Within r2SCAN+U+rVV10, MoBr$_3$ [Pmmn] is found to have a spin moment at the Mo site of 2.25 μB.